compound  theory  shortest nearest-neighbour distance across the interface [angstrom]  dipole-induced potential shift at the interface [eV]
La2O3(01-11) (P-3m1) covered by NbIr(100) (P4/mmm)  r2SCAN+rVV10  1.99  1.91